DFT results

DFT (r2SCAN) predicts that Ba20Al5Ru7O44 [Pm] has an average Bader volume of Ba of 23.5 Å^3, an average Bader volume of Al of 3.4 Å^3, an average Bader volume of Ru of 9.9 Å^3 and an average Bader volume of O of 14.6 Å^3.

hybrid DFT (HSE06) gives VS [P-6m2] a largest unsigned sphere-projected magnetic moment among vanadium sites of 1.91 Bohr magnetons.

r²SCAN+U predicts that As4 Cu3 F6 O6 [I23] has an energy above the convex hull of 30 meV atom⁻¹ and a mass density of 4.53 g/cm3.

r²SCAN with HSE06 band edges predicts that Co$_{\mathrm{Mg}}$ in Hg1 Mg1 P4 Si2 [I$\bar{4}$] (at the allowed chemical potentials that minimize its formation energy) has a charge-state +3 formation energy (E$_F$ at the VB maximum) of 1.74 eV, a charge-state +2 formation energy (E$_F$ at the VB maximum) of 1.52 eV, a charge-state +1 formation energy (E$_F$ at the VB maximum) of 1.20 eV, a charge-state 0 formation energy (E$_F$ at the VB maximum) of 1.50 eV, a charge-state -1 formation energy (E$_F$ at the VB maximum) of 3.00 eV and a charge-state -2 formation energy (E$_F$ at the VB maximum) of 5.57 eV.

r²SCAN with HSE06 band edges gives V$_{\mathrm{Se}}$ in thulium silver selenide TmAgSe$_2$ [P2$_1$2$_1$2$_1$] (Wyck. 4a, frac. coords. 0.23 0.58 0.73, most defect-favoring growth limit) (remark: further charges may be stable) a formation energy with the Fermi level at midgap of 2.47 eV.

DFT (r2SCAN) predicts that Y4AuSe3 [Cmmm] has a real part of the dielectric function at 633 nm of 1.5 and an imaginary part of the dielectric constant at a wavelength of 633 nm of 8.1.

r²SCAN+U and HSE06 gives NiV3O8 [C2] a longitudinal piezoelectric e constant maximised over direction of 0.16 C/m², a maximum thickness-mode electromechanical coupling coefficient k_t² of 3.1 % and a maximum thickness-shear electromechanical coupling coefficient k² of 5.3 %.

DFT (r2SCAN) gives the palladium tin antimonide Pd$_3$Sn$_2$Sb [Cmcm] a stiffness coefficient c$_{44}$ of 61.9 GPa, a stiffness coefficient c$_{55}$ of 61.3 GPa and a stiffness coefficient c$_{66}$ of 17.5 GPa.

PET-OMat-S+D3(BJ) (machine-learned potential) predicts that W3MoS2Se6 [P3m1] (+1.5% biaxial strain in the (0001) plane) has a volume of 20 Å³ per atom.

OFR2 predicts that the cesium sodium phosphide CsNa$_2$P [Fm$\bar{3}$m] has a hole conductivity effective mass (directional harmonic mean) of 0.344 mₑ.

DFT (r2SCAN) predicts that NiAsF [P21] has a maximum sphere-projected spin moment of 1.15 Bohr magnetons.

HSE06+SOC gives In0.625Al0.375As0.3125Sb0.6875/In0.625Ga0.375As0.1875Sb0.8125 on In0.3125Al0.6875Sb(001) an E$_c$(In$_{0.625}$Ga$_{0.375}$As$_{0.1875}$Sb$_{0.8125}$) - E$_c$(In$_{0.625}$Al$_{0.375}$As$_{0.3125}$Sb$_{0.6875}$) of -0.321 eV, an E$_v$(In$_{0.625}$Al$_{0.375}$As$_{0.3125}$Sb$_{0.6875}$) - E$_v$(In$_{0.625}$Ga$_{0.375}$As$_{0.1875}$Sb$_{0.8125}$) of -0.203 eV, a calculated band gap of In$_{0.625}$Al$_{0.375}$As$_{0.3125}$Sb$_{0.6875}$ of 0.647 eV and a calculated band gap of In$_{0.625}$Ga$_{0.375}$As$_{0.1875}$Sb$_{0.8125}$ of 0.123 eV.

r²SCAN+rVV10 predicts that luzonite-type In$_3$GaAs$_4$ [P$\bar{4}$3m] (calculated at 600 K) has a frequency at which the normalised accumulated lattice thermal conductivity reaches 50% of 37 cm^-1 and a frequency at which the normalised accumulated lattice thermal conductivity reaches 90% of 93 cm^-1.

DFT (r2SCAN) gives the copper chromium tantalum sulfide Cu$_2$Cr$_3$TaS$_8$ [R$\bar{3}$m] a Cu–S nearest-neighbor distance of 2.24 Å, a Cr–S nearest-neighbor distance of 2.40 Å and a Ta–S nearest-neighbor distance of 2.45 Å.

DFT (r2SCAN) predicts that RhPdCuSb [F-43m] has an average net Bader charge per Rh atom of -0.46 e, an average net Bader charge per Pd atom of -0.35 e, an average net Bader charge per Cu atom of 0.26 e and an average net Bader charge per Sb atom of 0.56 e.

r²SCAN+rVV10 gives the zirconium tantalum sulfide Zr$_3$TaS$_8$ [R$\bar{3}$m] a volume of 22 Å³ per atom.

DFT (r2SCAN) predicts that the magnesium nickel ruthenium germanide Mg$_2$NiRuGe$_2$ [Ibam] has an imaginary part of the interband dielectric function at 3 eV of 9.4 and an imaginary part of the interband dielectric function at 5 eV of 8.5.

r²SCAN+rVV10 gives BaCaTe4 [P4/nbm] an energy offset between the first and second valence bands of 0.36 eV.

DFT (r2SCAN) gives Al1 Ca2 Ge1 P1 [P2$_1$/m] an energy above the convex hull of 36 meV atom⁻¹, a cohesive energy E$_c$ of 3.90 eV/atom and a mass density of 2.95 g/cm3.

DD-RSH-CAM gives V$_{\mathrm{N}}$ in Ba3 Ca2 N6 Si2 [C2/c] (8f site at (0.06, 0.45, 0.37)) (remark: further charges may be stable) a (2+/3+) defect level above the top of the valence band of 0.72 eV, a (2+/3+) defect level below the bottom of the conduction band of 2.39 eV, a (+/2+) defect level above the top of the valence band of 1.23 eV, a (+/2+) defect level below the bottom of the conduction band of 1.88 eV, a (0/+) defect level above the top of the valence band of 2.70 eV and a (0/+) defect level below the bottom of the conduction band of 0.41 eV.

EAM (force field) gives Ni2Pt2Al [C2/m] a lowest optical phonon frequency at Γ (imaginary shown as negative) of 97.14 cm^-1.

r²SCAN with HSE06 band edges gives N$_{\mathrm{O}}$ in magnesium gallium oxide MgGa$_4$O$_7$ [C2/c] (8f position, fractional coordinates 0.2, 0.44, 0.06, synthesis conditions most favouring the defect) (remark: further charges may be stable) a formation energy with the Fermi level at midgap of 2.30 eV.

r²SCAN shifted to the HSE06 gap+SOC gives the rubidium barium iodide Rb$_6$BaI$_8$ [Fm$\bar{3}$m] a long-wavelength limit of the optical refractive index n$_∞$ of 1.70, an electronic dielectric constant of 2.89, an index of refraction at 589 nm of 1.74, a V-number of 25, a direct absorption edge (α = 1 μm⁻¹) of 4.76 eV and a calculated onset energy in excess of the band gap E$_g$ of 0.02 eV.

DFT (r2SCAN) gives BaCuAuSn2 [I-4m2] a partial DOS of Ba 5d states at E$_F$ per eV and Ba atom of 0.43, a partial DOS of Cu 3d states at E$_F$ per eV and Cu atom of 0.11, a partial DOS of Au 5d states at E$_F$ per eV and Au atom of 0.094, a partial DOS of Sn 5s states at E$_F$ per eV and Sn atom of 0.045 and a partial DOS of Sn 5p states at E$_F$ per eV and Sn atom of 0.45.

DFT (PBEsol) predicts that Ni2Pd3 [R-3m] has a K$_0$ of 208 GPa.

SevenNet-l3i5 (machine-learned potential) predicts that Mg1 O6 Se1 Sn1 [P312] has a stiffness matrix element C44 of 33.93 GPa, a Poisson's ratio (Voigt–Reuss–Hill average) of 0.305, a polycrystalline longitudinal sound velocity of 5.918 km/s, a v$_t$ (polycrystal) of 3.135 km/s and a Debye temperature Θ$_D$ from the average sound velocity of 460.7 K.

r²SCAN+rVV10 predicts that C$_{18}$H$_{16}$N$_2$PtS$_2$ [Cc] has an average Bader volume of N of 11.4 Å^3, an average Bader volume of H of 6.5 Å^3, an average Bader volume of Pt of 24.3 Å^3, an average Bader volume of C of 10.0 Å^3 and an average Bader volume of S of 27.8 Å^3.

r²SCAN+rVV10 gives the manganese palladium oxide MnPd$_2$O$_6$ [P$\bar{3}$1m] (calculated at 300 K) a percentage ratio of third-order to harmonic forces under classical thermal sampling of 13, a 4ph percentage of the scattering rate of heat-carrying modes of 3 and an off-diagonal contribution to lattice thermal conductivity in percent of 1.

AMSET without the carriers' screening of phonons (r²SCAN's bands fitted to HSE06's, with spin-orbit coupling) gives Ba$_4$PtBi$_2$ intermetallic [I$\bar{4}$2d] (temperature: 600, bands: hse06, carriers: electrons, doping: 19) a Seebeck coefficient calculated with AMSET at 600 K and an electron concentration of 10¹⁹ cm⁻³ of -380 μV/K, a maximum n-type power factor at 600 K (AMSET) of 9.1 μW/(cm K²), a (S²σ)_max along the best-performing axis (n-type, T = 600 K, AMSET) of 24.5 μW/(cm K²), a ratio of the maximum n-type power factor along the best axis to the worst-axis power factor at the same carrier concentration (AMSET, 600 K) of 17.3 and a ZT at optimal n-type doping (T = 600 K, assumed κ$_L$) of 0.43.

r²SCAN+SOC predicts that conduction-band electrons in As1 Li1 Mg1 O4 [Pnma] has a thermopower S with 1e+18 carriers/cm³ at 300 K of -405 μV/K, a thermopower S with 1e+19 carriers/cm³ at 300 K of -214 μV/K and a thermopower S with 1e+20 carriers/cm³ at 300 K of -69 μV/K.

r²SCAN+rVV10 with HSE06 band edges predicts that Pt vacancy in Rb2PtCl6 [Fm-3m] has a number of unpaired spins in charge state +2 of 0.00, a number of unpaired spins in charge state +1 of 1, a number of unpaired spins in charge state 0 of 0.00, a number of unpaired spins in charge state -1 of 1 and a number of unpaired spins in charge state -2 of 0.00.

r²SCAN+U predicts that B2 K1 O6 U1 [R$\bar{3}$] has a saturation magnetization of 0.083 T.